At the r2SCAN level, Mg2Co3P (space group R-3m) shows an E above hull of 89 meV per atom, an E_coh per atom of 3.75 eV/atom, a DOS at the Fermi level of 0.30 per eV per atom, a γ_band of 4.26 mJ/(mol K²) and a ρ of 5.65 g/cm3. At the r²SCAN+rVV10 level, Ni5GaTe2 (space group I4/mmm) shows an E above hull of 0.0 meV per atom, an E_coh per atom of 4.35 eV/atom, a DOS at the Fermi level of 0.36 per eV per atom, a γ_band of 6.72 mJ/(mol K²), a ρ of 7.96 g/cm3 and a spin-orbit-corrected formation energy per atom of -0.276 eV/atom. At the r2SCAN level, cubic Mg2PdPt (space group #225) shows an E above hull of 6 meV per atom, an E_coh per atom of 4.12 eV/atom, a DOS at the Fermi level of 0.33 per eV per atom, a γ_band of 3.12 mJ/(mol K²), a ρ of 9.35 g/cm3 and a spin-orbit-corrected formation energy per atom of -0.799 eV/atom. According to r2SCAN, tetragonal Tm2Pd2Pb (space group #127) (remark: 4f levels left out) has an E above hull of 0.0 meV per atom, a DOS at the Fermi level of 0.53 per eV per atom, a γ_band of 6.20 mJ/(mol K²), a ρ of 11.74 g/cm3 and a spin-orbit-corrected formation energy per atom of -0.923 eV/atom. At the r2SCAN level, rhombohedral Y3Ni2Ir7 (space group #166) shows an E above hull of 0.0 meV per atom, an E_coh per atom of 6.64 eV/atom, a DOS at the Fermi level of 0.84 per eV per atom, a γ_band of 23.9 mJ/(mol K²), a ρ of 14.3 g/cm3 and a spin-orbit-corrected formation energy per atom of -0.685 eV/atom. According to r2SCAN, orthorhombic La2Zn3Si6 (space group #63) has an E above hull of 46 meV per atom, an E_coh per atom of 4.06 eV/atom, a DOS at the Fermi level of 0.24 per eV per atom, a γ_band of 6.3 mJ/(mol K²) and a ρ of 5.03 g/cm3. At the r2SCAN level, Sc2MgGa (space group P4/mmm) shows an E above hull of 52 meV per atom, an E_coh per atom of 3.51 eV/atom, a DOS at the Fermi level of 0.59 per eV per atom, a γ_band of 5.60 mJ/(mol K²) and a ρ of 3.69 g/cm3. At the r2SCAN level, rhombohedral ScCu8In3 (space group #160) shows an E above hull of 5 meV per atom, an E_coh per atom of 3.70 eV/atom, a DOS at the Fermi level of 0.18 per eV per atom, a γ_band of 5.0 mJ/(mol K²) and a ρ of 8.55 g/cm3.